DFT results

boron replacing silicon at the interface between CoSi$_2$(001) and Si(001), with half a layer of cobalt, 1.69×10¹⁴/cm² by HSE06 hybrid DFT (remark: another sort of site lies lower; the Fermi level reaches a band edge; an idealized interface; the same calculation in r2SCAN failed its lab check) → change in n-type Schottky barrier height (doped − undoped) 0.35 eV
S in place of Ge at the interface of NiGe(212) on Ge(001), 1.55×10¹⁴ per cm² by HSE06 hybrid DFT (remark: a nearly equal site gives another shift; a coarse k-mesh; an idealized interface; the same calculation in r2SCAN failed its lab check) → change in n-type Schottky barrier height (doped − undoped) -0.25 eV